Formula	Space group	Theory	Result
Nowotny chimney-ladder Rh₁₇Ge₂₂	-	DFT-r2SCAN	mean Bader basin volume (Rh) 17.1 Å³; mean Bader basin volume (Ge) 15.1 Å³
monoclinic scandium phosphide (ScP₅)	P2₁/m	DFT-r2SCAN	mean Bader basin volume (Sc) 11.6 Å³; mean Bader basin volume (P) 20.1 Å³